First-principles data

crystal & symmetry & method & result \\
\hline
Mn₃Ir₄Al & Pmmm & r2SCAN & volume of the unit cell 110.6 Å³; number of formula units Z 1 \\
Mg₆SSe₅ & C2/m & SCAN+rVV10 & unit-cell volume 472.9 Å³; number of atoms in the cell 24 \\
BaInAs & Pnma & r2SCAN & unit cell volume 387.4 Å³; number of atoms in the cell 12 \\
La₂Ir₂Ag & Immm & r2SCAN & cell volume (10 atoms) 227.9 Å³; volume per atom 22.79 Å³ \\